Computed values

1. Co5 Ir4 Rh1 in No. 2: r2SCAN Vzz at the Rh nucleus 3.92 ×10²¹ V/m², EFG asymmetry parameter η at the Rh site 0.01
2. C17H16ClCuN3O2 in No. 4: r2SCAN+rVV10 Vzz at the Cu nucleus -8.42 ×10²¹ V/m², EFG asymmetry parameter η at the Cu site 0.10, abs(CQ) for Cu 44.8 MHz, highest Cu NQR frequency 22.4 MHz, Vzz at the Cl nucleus 12.3 ×10²¹ V/m², EFG asymmetry parameter η at the Cl site 0.10
3. Ti6CuP2 in P-62m: r2SCAN Vzz at the Cu nucleus 2.85 ×10²¹ V/m², EFG asymmetry parameter η at the Cu site 0.00, abs(CQ) for Cu 15.1 MHz, highest Cu NQR frequency 7.57 MHz, Vzz at the P nucleus 1.17 ×10²¹ V/m², EFG asymmetry parameter η at the P site 0.00
4. Sn6Te5Se in C2/m: r2SCAN+rVV10 Vzz at the Se nucleus 0.60 ×10²¹ V/m², EFG asymmetry parameter η at the Se site 0.11
5. Ba3In4Sn4 in Immm: r2SCAN Vzz at the In nucleus -4.27 ×10²¹ V/m², EFG asymmetry parameter η at the In site 0.25, abs(CQ) for In 79.6 MHz, highest In NQR frequency 13.2 MHz
6. In1 Rh4 Ta3 in No. 51: r2SCAN Vzz at the In nucleus 2.66 ×10²¹ V/m², EFG asymmetry parameter η at the In site 0.16, abs(CQ) for In 49.6 MHz, highest In NQR frequency 8.25 MHz
7. Co1 Mn2 O6 in No. 162: r2SCAN+U+rVV10 Vzz at the Co nucleus 12.3 ×10²¹ V/m², EFG asymmetry parameter η at the Co site 0.00, abs(CQ) for Co 125 MHz, highest Co NQR frequency 26.8 MHz, Vzz at the Mn nucleus 2.28 ×10²¹ V/m², EFG asymmetry parameter η at the Mn site 0.00
8. La3TiAs5 in P63/mcm: r2SCAN Vzz at the La nucleus -6.72 ×10²¹ V/m², EFG asymmetry parameter η at the La site 0.78, abs(CQ) for La 33.4 MHz, highest La NQR frequency 6.71 MHz, Vzz at the Ti nucleus -2.83 ×10²¹ V/m², EFG asymmetry parameter η at the Ti site 0.00
9. Cl8 Ni2 Rb3 in No. 5: r2SCAN+U+rVV10 Vzz at the Ni nucleus -3.57 ×10²¹ V/m², EFG asymmetry parameter η at the Ni site 0.34, abs(CQ) for Ni 14.0 MHz, highest Ni NQR frequency 7.12 MHz
10. Ge2 La1 Pd2 in No. 139: r2SCAN Vzz at the La nucleus -0.76 ×10²¹ V/m², EFG asymmetry parameter η at the La site 0.00, abs(CQ) for La 3.80 MHz, highest La NQR frequency 0.813 MHz, Vzz at the Ge nucleus 6.49 ×10²¹ V/m², EFG asymmetry parameter η at the Ge site 0.00
11. Rb1 Te2 Y1 in No. 194: r2SCAN+rVV10 Vzz at the Te nucleus -0.70 ×10²¹ V/m², EFG asymmetry parameter η at the Te site 0.00
12. Ba2Pd4Si3 in Cmce: r2SCAN Vzz at the Ba nucleus -11.8 ×10²¹ V/m², EFG asymmetry parameter η at the Ba site 0.18, abs(CQ) for Ba 67.3 MHz, highest Ba NQR frequency 33.8 MHz
13. Cr1 Cu3 O16 P4 in No. 6: r2SCAN+U Vzz at the Cr nucleus 11.4 ×10²¹ V/m², EFG asymmetry parameter η at the Cr site 1, abs(CQ) for Cr 41.3 MHz, highest Cr NQR frequency 23.8 MHz
14. B3 Cr3 Ni1 in No. 63: r2SCAN Vzz at the Ni nucleus -1.95 ×10²¹ V/m², EFG asymmetry parameter η at the Ni site 0.53, abs(CQ) for Ni 7.66 MHz, highest Ni NQR frequency 4.00 MHz
15. Ag4 Sn1 Te5 in No. 87: r2SCAN+rVV10 Vzz at the Ag nucleus 0.71 ×10²¹ V/m², EFG asymmetry parameter η at the Ag site 0.70, Vzz at the Sn nucleus 3.67 ×10²¹ V/m², EFG asymmetry parameter η at the Sn site 0.00
16. Au1 Sb2 Sc1 in No. 8: r2SCAN Vzz at the Sc nucleus -0.76 ×10²¹ V/m², EFG asymmetry parameter η at the Sc site 0.04, abs(CQ) for Sc 4.05 MHz, highest Sc NQR frequency 0.867 MHz
17. Ac2 S1 Te2 in No. 36: r2SCAN+rVV10 Vzz at the S nucleus -1.58 ×10²¹ V/m², EFG asymmetry parameter η at the S site 0.29, abs(CQ) for S 2.65 MHz, highest S NQR frequency 1.34 MHz
18. Ag2 Mg6 Pd1 in No. 164: r2SCAN Vzz at the Pd nucleus 0.91 ×10²¹ V/m², EFG asymmetry parameter η at the Pd site 0.00, abs(CQ) for Pd 14.5 MHz, highest Pd NQR frequency 4.34 MHz, Vzz at the Ag nucleus -0.63 ×10²¹ V/m², EFG asymmetry parameter η at the Ag site 0.00
19. Ba3 O6 Ti2 in No. 139: r2SCAN+U Vzz at the Ti nucleus 5.88 ×10²¹ V/m², EFG asymmetry parameter η at the Ti site 0.00, abs(CQ) for Ti 35.1 MHz, highest Ti NQR frequency 7.52 MHz
20. Au1 K1 Te3 Th1 in No. 63: r2SCAN+rVV10 Vzz at the K nucleus -0.22 ×10²¹ V/m², EFG asymmetry parameter η at the K site 0.25, abs(CQ) for K 0.318 MHz, highest K NQR frequency 0.161 MHz, Vzz at the Th nucleus 9.00 ×10²¹ V/m², EFG asymmetry parameter η at the Th site 0.33
21. AgGaSiSe4 in I-4: r2SCAN+rVV10 Vzz at the Si nucleus 0.90 ×10²¹ V/m², EFG asymmetry parameter η at the Si site 0.00, Vzz at the Se nucleus -24.3 ×10²¹ V/m², EFG asymmetry parameter η at the Se site 0.85
22. Co1 Gd1 In5 in No. 123: r2SCAN Vzz at the Gd nucleus 0.81 ×10²¹ V/m², EFG asymmetry parameter η at the Gd site 0.68, abs(CQ) for Gd 25.0 MHz, highest Gd NQR frequency 13.4 MHz, Vzz at the Co nucleus -0.65 ×10²¹ V/m², EFG asymmetry parameter η at the Co site 0.65
23. La1 Ru1 Zn1 in No. 189: r2SCAN Vzz at the La nucleus 9.98 ×10²¹ V/m², EFG asymmetry parameter η at the La site 0.55, abs(CQ) for La 49.7 MHz, highest La NQR frequency 10.3 MHz, Vzz at the Zn nucleus -2.06 ×10²¹ V/m², EFG asymmetry parameter η at the Zn site 0.68
24. As1 Cr1 O6 Ti1 in No. 163: r2SCAN+U Vzz at the O nucleus 10.1 ×10²¹ V/m², EFG asymmetry parameter η at the O site 0.78, abs(CQ) for O 6.26 MHz, highest O NQR frequency 1.72 MHz
25. Cu1 In1 O5 P1 in No. 62: r2SCAN Vzz at the Cu nucleus -11.7 ×10²¹ V/m², EFG asymmetry parameter η at the Cu site 0.14, abs(CQ) for Cu 62.2 MHz, highest Cu NQR frequency 31.2 MHz, Vzz at the In nucleus -6.12 ×10²¹ V/m², EFG asymmetry parameter η at the In site 0.69
26. Cs1 I6 Na3 Rb2 in No. 12: r2SCAN+rVV10 Vzz at the Cs nucleus -5.36 ×10²¹ V/m², EFG asymmetry parameter η at the Cs site 0.29, abs(CQ) for Cs 0.445 MHz, highest Cs NQR frequency 0.094 MHz, Vzz at the Rb nucleus -2.35 ×10²¹ V/m², EFG asymmetry parameter η at the Rb site 0.14
27. Sc1 Si1 W1 in No. 62: r2SCAN Vzz at the Sc nucleus 1.27 ×10²¹ V/m², EFG asymmetry parameter η at the Sc site 0.41, abs(CQ) for Sc 6.75 MHz, highest Sc NQR frequency 1.42 MHz, Vzz at the W nucleus 14.4 ×10²¹ V/m², EFG asymmetry parameter η at the W site 0.95
28. Ca1 Ga1 Pt1 Sn1 in No. 36: r2SCAN Vzz at the Ca nucleus 2.48 ×10²¹ V/m², EFG asymmetry parameter η at the Ca site 0.97, abs(CQ) for Ca 2.45 MHz, highest Ca NQR frequency 0.472 MHz, Vzz at the Ga nucleus 7.52 ×10²¹ V/m², EFG asymmetry parameter η at the Ga site 0.00
29. As3 Ba8 I4 Rh1 in No. 166: r2SCAN+rVV10 Vzz at the Rh nucleus -0.67 ×10²¹ V/m², EFG asymmetry parameter η at the Rh site 0.00, Vzz at the As nucleus 3.54 ×10²¹ V/m², EFG asymmetry parameter η at the As site 0.23, abs(CQ) for As 26.6 MHz, highest As NQR frequency 13.4 MHz
30. B2F4 (diboron tetrafluoride) in No. 14: r2SCAN+rVV10 Vzz at the B nucleus 3.49 ×10²¹ V/m², EFG asymmetry parameter η at the B site 0.60, abs(CQ) for B 3.43 MHz, highest B NQR frequency 1.81 MHz
31. C20H22Cl2CuN2O2 in No. 2: r2SCAN+rVV10 Vzz at the N nucleus -4.62 ×10²¹ V/m², EFG asymmetry parameter η at the N site 0.20, abs(CQ) for N 2.28 MHz, highest N NQR frequency 1.83 MHz, Vzz at the Cu nucleus -3.37 ×10²¹ V/m², EFG asymmetry parameter η at the Cu site 0.95
32. KCuO in I4/mmm: r2SCAN Vzz at the K nucleus 2.80 ×10²¹ V/m², EFG asymmetry parameter η at the K site 0.87, abs(CQ) for K 4.09 MHz, highest K NQR frequency 2.29 MHz, Vzz at the Cu nucleus -9.12 ×10²¹ V/m², EFG asymmetry parameter η at the Cu site 0.09